Computed values

LDA run on lead palladium oxide (Imma) finished: volume of the conventional unit cell = 232.0 Å³, number of formula units Z = 4
r2SCAN run on Rh4GeB (Pnma) finished: volume of the conventional unit cell = 302.9 Å³, number of formula units Z = 4
N12 run on Au2Al (C2/m) finished: unit-cell volume (Z = 4) = 201.0 Å³
r2SCAN run on Sc4SiAsSe2 (P2/m) finished: unit cell volume = 164.6 Å³, number of atoms in the cell = 8
r2SCAN run on CuScTe2 (P3m1) finished: unit cell volume (4 atoms) = 103.8 Å³
r2SCAN run on ScOs2Si2 (I4/mmm) finished: cell volume (Z = 2) = 158.6 Å³, volume per atom = 15.86 Å³
PBE+D3 run on chalcopyrite cadmium germanium arsenide finished: conventional cell volume (Z = 4) = 403.4 Å³, volume per atom = 25.21 Å³
PBEsol run on ScNi2Ge3 (I4/mmm) finished: cell volume V (24 atoms) = 366.5 Å³
r2SCAN run on Nd2Fe15Al2 (R-3m) finished: volume of the unit cell (hexagonal axes, 57 atoms) = 821.4 Å³
PBEsol run on Pb2SeTe (R-3m) finished: unit cell volume (hexagonal axes) = 369.8 Å³, number of formula units Z = 3, volume per atom = 30.82 Å³
PBEsol run on anti-Ruddlesden-Popper Ca4Sb2O (I4/mmm) finished: conventional cell volume = 347.2 Å³, number of formula units Z = 2
PBEsol run on GeTi2SiSb2 (P-4m2) finished: volume of the conventional unit cell (6 atoms) = 107.4 Å³
r2SCAN run on ErPdIn (P-62m) finished: unit cell volume = 190.5 Å³, number of atoms in the cell = 9, volume per atom = 21.17 Å³
r2SCAN run on BaSnGe4 (P6/mmm) finished: unit-cell volume (Z = 1) = 146.5 Å³, volume per atom = 24.42 Å³
LDA run on TiMnRhPb (F-43m) finished: volume of the conventional unit cell (16 atoms) = 239.2 Å³
MACE-MPA-0 (machine-learned potential) run on chromium(II) selenide (P63/mmc) finished: unit-cell volume (4 atoms) = 76.48 Å³
SevenNet-l3i5 (machine-learned potential) run on RuCo4NiCu2 (Immm) finished: volume of the unit cell (Z = 2) = 183.9 Å³
r2SCAN run on CeTaO4Br (C2/m) finished: unit cell volume = 513.8 Å³, number of formula units Z = 4, volume per atom = 18.35 Å³
r2SCAN run on Ni2CuZn (Fm-3m) finished: unit cell volume = 179.0 Å³, number of atoms in the cell = 16
LDA run on beta-InSe (P63/mmc) finished: volume of the unit cell (Z = 4) = 224.3 Å³
rev-vdW-DF2 run on niobium monosulfide (Cmcm) finished: cell volume (8 atoms) = 124.0 Å³
LAK run on B1 titanium carbide finished: unit cell volume = 82.79 Å³, number of formula units Z = 4
PET-MAD-S 1.6 (machine-learned potential) run on GaAl3P3Sb (Pmm2) finished: unit cell volume = 179.7 Å³, number of atoms in the cell = 8
SevenNet-l3i5 (machine-learned potential) run on SrCuO6I (P312) finished: unit-cell volume = 127.5 Å³, number of formula units Z = 1
SOGGA11 run on strontium nitride fluoride (Fd-3m) finished: cell volume (Z = 16) = 1350 Å³
PET-OMAD-S (machine-learned potential) run on BaAlSiH (P3m1) finished: unit cell volume = 81.43 Å³, number of formula units Z = 1
r2SCAN run on HgIn (R-3m) finished: unit cell volume (hexagonal axes) = 154.6 Å³, number of atoms in the cell = 6, volume per atom = 25.77 Å³
HSE06 run on VMoN (P4/nmm) finished: unit cell volume = 64.81 Å³, number of formula units Z = 2
r2SCAN run on CuAuSn8 (C222) finished: cell volume V = 494.8 Å³, number of atoms in the cell = 20
r²SCAN+rVV10 run on RbTlGeSe3 (C2/m) finished: conventional cell volume (Z = 4) = 748.8 Å³, volume per atom = 31.20 Å³
vdW-DF2 run on CaIrFeP2 (I-4m2) (remark: doubtful: it relaxed to a cell whose proportions differ from the given one's by over 8%) finished: conventional cell volume (10 atoms) = 178.2 Å³
LDA run on Sc4NO3 (Pm-3m) finished: unit-cell volume (Z = 1) = 84.50 Å³